Crystal	Symmetry	Method	Remark	Result
rhombohedral AlGa₄PSb₄	R3m	GGA-PBEsol	-	unit cell volume (hexagonal axes) 808.1 Å³; number of formula units Z 3
Cd3Sn2PbAs3Sb3	Cm	PET-OMat-S (machine-learned potential)	-	unit cell volume (24 atoms) 799.9 Å³; volume per atom 33.33 Å³
orthorhombic intermetallic GdCoNi₄	Cmmm	GGA-PBEsol	-	unit cell volume (Z = 2) 157.8 Å³
MgPdZn2	P4/mmm	vdW-DF-cx	-	unit cell volume 59.68 Å³; number of atoms in the cell 4
tetragonal Cu₂InGaSe₄ (copper indium gallium selenide)	I4̄2m	GGA-PBE	-	unit cell volume 385.1 Å³; number of atoms in the cell 16; volume per atom 24.07 Å³
tetragonal TiV₂N (titanium vanadium nitride)	P4/nmm	r²SCAN	-	unit cell volume (Z = 2) 92.95 Å³
hexagonal intermetallic LaNi	P6₃/mmc	r²SCAN	-	unit cell volume 92.08 Å³; number of atoms in the cell 4
cubic CsRbPtI₆ (cesium rubidium platinum iodide)	F4̄3m	MACE-MPA-0 (machine-learned potential)	-	unit cell volume (36 atoms) 1604 Å³
hexagonal intermetallic La₃Pt₂NiIn₃	P6̄2m	r²SCAN	-	unit cell volume 211.1 Å³; number of atoms in the cell 9; volume per atom 23.45 Å³
Hg3ZnSCl6	R3	r²SCAN	-	unit cell volume (hexagonal axes, 33 atoms) 960.3 Å³; volume per atom 29.10 Å³
cubic NaAg₃HfTe₄ (sodium silver hafnium telluride)	P4̄3m	GGA-PBEsol	-	unit cell volume 281.2 Å³; number of atoms in the cell 9
orthorhombic CuVO₃ (copper vanadium oxide)	Cmcm	r²SCAN	-	unit cell volume 276.9 Å³; number of formula units Z 4
Ho3GeTe2	Fddd	r²SCAN+rVV10	-	unit cell volume (Z = 16) 2604 Å³
trigonal BaCo₂O₈P₂	P3̄	r²SCAN	-	unit cell volume 199.0 Å³; number of atoms in the cell 13
monoclinic intermetallic Ni₃Al₄	C2/m	MEAM (force field)	doubtful: it relaxed to a cell whose proportions differ from the given one's by over 8%	unit cell volume (Z = 2) 195.3 Å³
tetragonal CLaSi₂V₂	P4/mmm	GGA-PBEsol	-	unit cell volume (6 atoms) 90.32 Å³; volume per atom 15.05 Å³